First-principles data

Compound & Symmetry & Method & Result \\
\hline
Li2Mn3GaO8 & P2/c & PBE+U & conventional cell volume (28 atoms) 291.8 Å³; volume per atom 10.42 Å³ \\
olivine-type beryllium aluminate & - & r²SCAN & conventional cell volume 227.6 Å³; number of atoms in the cell 28 \\
SiGe5C2 & P-42m & GFN1-xTB (tight binding) & conventional cell volume 144.8 Å³; number of formula units Z 1 \\
Pb5Se7 & C2/m & PET-OMat-S (machine-learned potential) & conventional cell volume 720.3 Å³; number of formula units Z 2 \\